HSE06@PBE gives rock salt CsF (-3% biaxial strain in the (001) plane, other dimensions held) a theoretical smallest direct gap of 7.551 eV.

r2SCAN meta-GGA gives monoclinic NaRh2B2 (No. 12) (no spin) a density of 5.77 g/cm³, a cohesive energy of 5.19 eV/atom and a states at Fermi level of 0.24 per eV per atom.

PBEsol+DMFT at 600 K gives rhombohedral LiRuO3 (No. 161) (double counting: following, kelvin: 600) a magnetic ions' share of the states at the poorer edge of the gap by DMFT, taken as 0 if there is no gap or a wide band sets it of 0.0 %.

MACE-MPA-0 (machine-learned potential) gives the (010) facet of orthorhombic NiSi (No. 59) (9.9 Å film) (remark: doubtful) a surface energy of 1.66 J/m².

GLLB-SC gives trigonal ScCuS2 (No. 156) (+0.8% uniaxial strain along [0001]) a hole mass (harmonic mean over directions) of 0.538 m_e.

HSE06 hybrid DFT gives HgPt2S3 (I-4m2) a volume of 20.7 Å³ per atom.

r2SCAN+rVV10 predicts that rhombohedral CsTl2I5 (No. 146) has a net moment of 0.00 μB per atom.

r2SCAN+D3(BJ) gives tetragonal BaSr (No. 123) a density of states within about 0.4 eV of the Fermi level of 1.488 states/eV per atom.

HSE06 hybrid DFT gives rhombohedral Zn(IO3)Cl (No. 146) a theoretical least direct gap of 5.58 eV.

r2SCAN+U+rVV10 gives gamma-FeO(OH) (Cmc21) a density of 4.01 g/cm³ and an energy above competing phases of 31 meV/atom. Experimentally, it has a density of 3.96 g/cm³ (lepidocrocite, γ, calculated from X-ray cell).

DFT (PBE) gives hexagonal PrB2 (No. 191) (remark: 4f moments left out) a net moment of 0.00 μB per atom.

r2SCAN meta-GGA gives tetragonal CeOsPN (No. 129) an energy of formation of -0.88 eV per atom.

DFT (PBEsol) predicts that hexagonal Nb2AuC (No. 194) has a coherence length without defects of 1666 nm, a product of λ and the phonons' mean square energy of 388 meV², a London penetration depth without defects of 45 nm and a logarithmic mean energy of the phonons that couple of 17.7 meV.

PBEsol predicts that Si: silicon with 1 C, 1 O and 2 Si added, structure 3d2fd2 has an energy from the start of -0.21 eV.

r2SCAN meta-GGA gives orthorhombic HoAgSe2 (No. 19) a volume of 24.6 Å³ per atom.

r2SCAN meta-GGA predicts that Li2TlLuO4 (Pmc21) has an energy of formation of -2.22 eV per atom.